| Crystal | Space group | Method | Result |
|---|---|---|---|
| delta-WN | P-6m2 | vdW-DF-cx | unit cell volume (Z = 1) 20.28 Å³ |
| wolframite-type WMnO4 | - | r2SCAN+rVV10 | unit cell volume 135.2 Å³; number of formula units Z 2; volume per atom 11.27 Å³ |
| AgCd5 | P4/mmm | PBEsol | unit cell volume 119.4 Å³; number of atoms in the cell 6 |
| VCsSe3 | C222_1 | r2SCAN | unit cell volume (20 atoms) 584.9 Å³ |
| NaLi2N9 | C2/m | PBEsol | unit cell volume 284.7 Å³; number of atoms in the cell 24 |
| ScAgSeS | R3m | r2SCAN+rVV10 | unit cell volume (hexagonal axes, Z = 3) 244.2 Å³ |
| Al2LuLaO6 | P-3m1 | PBE | unit cell volume (10 atoms) 126.7 Å³ |
| AlSi29C29N | Cm | r2SCAN | unit cell volume (120 atoms) 1240 Å³ |
| Si2Te3 | P1 | rev-vdW-DF2 | unit cell volume 667.6 Å³; number of formula units Z 4; volume per atom 33.38 Å³ |
| CuGaCl4 | P-42c | r2SCAN+D4 | unit cell volume (Z = 2) 287.8 Å³ |
| NiCuAl4 | P3m1 | r2SCAN | unit cell volume (6 atoms) 82.75 Å³ |
| Cd2Pb3Se5 | C2/m | PBEsol | unit cell volume 517.2 Å³; number of formula units Z 2 |
| B19 TiPt | Pmma | BEEF-vdW | unit cell volume (4 atoms) 63.17 Å³ |
| MoW3 | P2/m | PET-MAD-S 1.6 (machine-learned potential) | unit cell volume 63.50 Å³; number of atoms in the cell 4; volume per atom 15.88 Å³ |
| Hf2CN | R-3m | LDA | unit cell volume (hexagonal axes, 12 atoms) 137.4 Å³ |
| FeMnNaO4 | Cmc2_1 | r2SCAN+U | unit cell volume 277.5 Å³; number of formula units Z 4; volume per atom 9.910 Å³ |
| Rh2IrAl3 | P4/mmm | optB88-vdW | unit cell volume 82.85 Å³; number of formula units Z 1 |
| ZnMgO2 | Cm | PBEsol | unit cell volume 284.6 Å³; number of formula units Z 6 |
| Sr2SeTe | P4/mmm | LAK | unit cell volume 141.9 Å³; number of formula units Z 1 |
| In5Cu3Ni2 | Cm | MACE-MPA-0 (machine-learned potential) | unit cell volume (20 atoms) 345.2 Å³; volume per atom 17.26 Å³ |
| ZrSbSe | Pnma | r2SCAN | unit cell volume (12 atoms) 269.9 Å³ |
| IrTa | P4/mmm | PET-OMAD-S (machine-learned potential) | unit cell volume 31.22 Å³; number of formula units Z 1; volume per atom 15.61 Å³ |
| kesterite-type ZnAg2GeS4 | - | r2SCAN | unit cell volume (16 atoms) 343.5 Å³; volume per atom 21.47 Å³ |
| ilmenite-type MgSnO3 | R-3 | r2SCAN+rVV10 | unit cell volume (hexagonal axes, Z = 6) 335.8 Å³ |
| Zr2PbSrO6 | P4/mmm | SCAN | unit cell volume (Z = 1) 142.8 Å³; volume per atom 14.28 Å³ |
| Sr2CuO5C | I4/m | r2SCAN+U | unit cell volume 913.7 Å³; number of formula units Z 8 |
| vacancy-ordered double perovskite HfCs2I6 | - | PET-OMat-S (machine-learned potential) | unit cell volume (36 atoms) 1731 Å³ |
| NbNi4 | R-3m | BEEF-vdW | unit cell volume (hexagonal axes, 15 atoms) 190.5 Å³; volume per atom 12.70 Å³ |
| Bi2Te3 | R-3m | PBE+D4 | unit cell volume (hexagonal axes, Z = 3) 504.0 Å³ |
| Cu2KRb3F9 | P-3m1 | r2SCAN | unit cell volume 232.5 Å³; number of atoms in the cell 15 |
| Fe8TaHf3 | P3m1 | PET-OMat-S (machine-learned potential) | unit cell volume (Z = 1) 164.2 Å³; volume per atom 13.68 Å³ |
| Au2PdFe | P4/mmm | r2SCAN | unit cell volume 62.96 Å³; number of atoms in the cell 4; volume per atom 15.74 Å³ |